First-principles data

DFT (r2SCAN) run on monoclinic Ti5TaN6 (C2/m) finished: modulus of elasticity in shear = 194 GPa, Young's modulus = 481 GPa
DFT (r2SCAN) run on monoclinic BaPdO3 (C2/m) finished: modulus of elasticity in shear = 27.7 GPa, Young's modulus = 74.8 GPa, Poisson ratio = 0.35, theoretical density = 6.49 g/cm^3, bulk modulus = 78.4 GPa, AU = 6.0
DFT (r2SCAN) run on tetragonal W4MoSi (P4/nmm) finished: modulus of elasticity in shear = 165.6 GPa, Young's modulus = 418 GPa
DFT (r2SCAN) run on monoclinic W4B3 (C2/m) finished: modulus of elasticity in shear = 159 GPa, Young's modulus = 412 GPa
r²SCAN+U run on monoclinic HfV2O6 (Cm) finished: modulus of elasticity in shear = 79.1 GPa, Young's modulus = 206 GPa, Poisson ratio = 0.30, theoretical density = 6.20 g/cm^3, bulk modulus = 168 GPa, AU = 0.71
DFT (r2SCAN) run on hexagonal ErIr3B2 (P6/mmm) finished: modulus of elasticity in shear = 136 GPa, Young's modulus = 350 GPa, Poisson ratio = 0.28, theoretical density = 16 g/cm^3, bulk modulus = 268 GPa, AU = 0.38; vs observed: ErIr3B2 (C2/m): density = 16.16 g/cm³ (calculated from unit cell, X-ray diffraction)
DFT (r2SCAN) run on hexagonal Hf2RuAl3 (P63/mmc) finished: modulus of elasticity in shear = 101 GPa, Young's modulus = 249 GPa, Poisson ratio = 0.23, theoretical density = 8.94 g/cm^3, bulk modulus = 155 GPa, AU = 0.12
DFT (r2SCAN) run on CrCo2Ir (Cmcm) finished: modulus of elasticity in shear = 121 GPa, Young's modulus = 300 GPa, Poisson ratio = 0.24, theoretical density = 12.4 g/cm^3, bulk modulus = 191 GPa, AU = 0.12